Calculated properties

## NaBeAsO4 in I-4
DFT (r2SCAN) results
density: 3.37 g/cm³
energy above competing phases: -64 meV/atom
cohesive energy: 4.81 eV/atom

## intermetallic Fe3CoPtNi3 in No. 99, copper-for-nickel substitution (Cu_{Ni}) (next to 4 Fe, 4 Ni and 4 Pt), 1 in every 12 substituted
DFT (r2SCAN) results
density of states within about 0.4 eV of the Fermi level: 0.687 states/eV per atom
spin polarisation near the Fermi level: -56.22 %
net spin moment of the cell: 50.55 μB
largest spin moment on one atom: 3.064 μB

## NbSbTe in P4/nmm
DFT (LDA) results
density of states within about 0.2 eV of the Fermi level: 1.045 states/eV per atom

## Li2YSbS4 in No. 74
r²SCAN+SOC results
valence spin splitting: 0.00 meV
valence spin splitting coefficient α: 0.00 eV Å
conduction spin splitting: 0.00 meV
conduction spin splitting coefficient α: 0.00 eV Å

## strontium cyanamide (01-12) on top of PZT 50/50 (110) [perovskite (100)]
r²SCAN+rVV10 with HSE06 band edges results
valence offset (film less substrate): -0.0850 eV

## Nb2P4O15 in No. 4
DFT (r2SCAN) results
distance to the next valence band: 0.00 eV

## CsRbLi2HfSe4 in No. 3
PET-MAD-S 1.6 (machine-learned potential) results
bulk modulus: 18 GPa

## Tb10B2Br15 in No. 2
r²SCAN+rVV10 results
mean Bader basin volume (Tb): 17.9 Å³
mean Bader basin volume (B): 23.0 Å³
mean Bader basin volume (Br): 35.2 Å³

## Y3P (yttrium phosphide) in No. 194
DFT-PBEsol results
formation energy: -0.75 eV/atom

## Pd3PtTe4 (palladium platinum telluride) in No. 12
hybrid DFT (HSE06) results
volume: 21.5 Å³/atom

## Mn2CrTaO6 (manganese chromium tantalum oxide) in No. 146
r²SCAN+U and HSE06 results
largest longitudinal e: 1.75 C/m²
largest longitudinal d: 10.0 pC/N
largest shear d: 9.9 pC/N
size of hydrostatic d: 3.7 pC/N
largest longitudinal g: 39.2 mV m/N
largest thickness coupling k2: 4.7 %

## Rb2SrCeO4 in P2/m
hybrid DFT (HSE06) results
computed band gap: 4.06 eV

## Zr2TiInC (zirconium titanium indium carbide) in No. 123
DFT (r2SCAN) results
bulk modulus: 140 GPa

## InV3O9 in C2/c
r²SCAN+U results
shear modulus: 21 GPa
Young's modulus: 52 GPa

## intermetallic MgNbFeNi in No. 216
LDA (VWN) results
density of states within about 0.4 eV of the Fermi level: 0.859 states/eV per atom

## trinickel silicide–gallium phosphide (100) interface
r²SCAN with HSE06 band edges results
remark: this method failed its lab check
electron barrier: 1.12 eV
hole barrier: 1.11 eV

## MgZn4Te5 (magnesium zinc telluride) in No. 82, gap: own, wavelength: 1550, thickness: 500
r²SCAN with independent particles and HSEsol's gap results
spread of the onset of absorption between polarisations: 0.00 eV
absorption coefficient at 1550 nm: 0.00 per μm
limiting solar efficiency of a film 500 nm thick: 12.9 %
electronic permittivity by independent particles: 7.02

## Bi2Se2S in No. 71, mobile electrons
HSE06+SOC results
Seebeck coefficient at 300 K (doping 1e+18 per cm³): -215 μV/K
Seebeck coefficient at 300 K (doping 1e+19 per cm³): -108 μV/K
Seebeck coefficient at 300 K (doping 1e+20 per cm³): -60 μV/K

## Ba2Ir2AgRhB4 in No. 21
PET-OMat-S (machine-learned potential) results
shear modulus (Hill average): 47.39 GPa
Young's modulus (Hill average): 120.5 GPa
Poisson's ratio (Hill average): 0.272
longitudinal speed of sound in a polycrystal: 4.258 km/s
transverse speed of sound in a polycrystal: 2.384 km/s
elastic Debye temperature: 300.4 K

## SrSc2Ni3 in P4/mmm
DFT (r2SCAN) results
states at the Fermi level per eV per atom of its element (Sr 4d): 0.64
states at the Fermi level per eV per atom of its element (Sc 3d): 0.61
states at the Fermi level per eV per atom of its element (Ni 3d): 0.39

## CaAl2TaS6 (calcium aluminum tantalum sulfide) in No. 4
DFT (r2SCAN) results
density: 3.26 g/cm³
energy above competing phases: 38 meV/atom
cohesive energy: 4.96 eV/atom

## BiAl2BO6 in No. 15
DFT (r2SCAN) results
density: 5.33 g/cm³

## Rb2ScInO4 (rubidium scandium indium oxide) in No. 164
DFT (r2SCAN) results
field gradient Vzz (Rb): -16.0 ×10²¹ V/m²
field gradient's asymmetry (Rb): 0.00
quadrupole coupling size (Rb): 51.8 MHz
highest NQR line (Rb): 25.9 MHz
field gradient Vzz (Sc): 3.81 ×10²¹ V/m²
field gradient's asymmetry (Sc): 0.00

## intermetallic LaCoSn in No. 129
DFT-PBEsol results
volume: 23.0 Å³/atom